Simulation summary

[r²SCAN] YAgS2 in P212121: unit cell volume (Z = 4) = 355.7 Å³
[r²SCAN] Cu2CdSiTe2S2 in C2: unit cell volume = 370.9 Å³, number of formula units Z = 2
[GGA-PBEsol] TaV2WO8 in Cmm2 (remark: not the ground state): unit cell volume = 253.4 Å³, number of atoms in the cell = 24
[GGA-PBEsol] Rh3Au in Cmmm: conventional cell volume = 114.7 Å³, number of atoms in the cell = 8, volume per atom = 14.34 Å³
[r²SCAN+rVV10] t-lanthanum niobate: cell volume (Z = 4) = 335.5 Å³
[r²SCAN+rVV10] BaSi2As2 in P42mc: unit cell volume = 499.0 Å³, number of formula units Z = 4
[rev-vdW-DF2] CdTeSe2 in C2/m (remark: doubtful): unit cell volume = 211.5 Å³, number of atoms in the cell = 8
[r²SCAN+rVV10] Rb2PdSnTe4 in I4/mcm: volume of the conventional unit cell (32 atoms) = 1121 Å³, volume per atom = 35.02 Å³
[PET-OMAD-S (machine-learned potential)] In7AsSb6 in I-4m2: cell volume = 942.6 Å³, number of atoms in the cell = 28
[r²SCAN] Zr4Ni in C2/m: unit cell volume (10 atoms) = 204.2 Å³
[PET-OMAD-S (machine-learned potential)] vacancy-ordered double perovskite rubidium hexachlorotitanate in Fm-3m: cell volume V = 971.6 Å³, number of formula units Z = 4
[r²SCAN] Ba3Pt2Sb3 in P-62m: volume of the unit cell = 267.8 Å³, number of formula units Z = 1, volume per atom = 33.48 Å³
[GGA-PBEsol] Li3O in P-31m: cell volume V (8 atoms) = 115.1 Å³
[r²SCAN] Ti2VCo6Ge3 in I4/mmm: cell volume = 289.7 Å³, number of atoms in the cell = 24
[r²SCAN+rVV10] Rb4BiNp3Te8 in R-3m: volume of the unit cell (hexagonal axes, 48 atoms) = 1859 Å³
[GGA-PBEsol] zinc-blende gallium antimonide: volume of the unit cell (8 atoms) = 228.4 Å³
[r²SCAN] BaLaAu4 in I-4m2: unit cell volume = 323.2 Å³, number of atoms in the cell = 12
[r²SCAN] rutile molybdenum dioxide in P42/mnm: cell volume (6 atoms) = 68.74 Å³
[GGA-PBEsol] KTlPb2Br6 in R3: conventional cell volume (hexagonal axes) = 1116 Å³, number of atoms in the cell = 30
[r²SCAN] Sc3ZrCu2 in P4/mmm: unit cell volume (Z = 1) = 115.4 Å³
[PET-MAD-S 1.6 (machine-learned potential)] NbVC in Cmmm: cell volume (Z = 4) = 151.5 Å³
[r²SCAN] TiIr5P in P4/mmm: unit cell volume = 100.3 Å³, number of atoms in the cell = 7
[HSE] YbBr2 (ytterbium(II) bromide) in Pbcn: unit cell volume (12 atoms) = 411.3 Å³, volume per atom = 34.27 Å³
[r²SCAN] NaPd3O4 in Pmmm: cell volume = 94.40 Å³, number of formula units Z = 1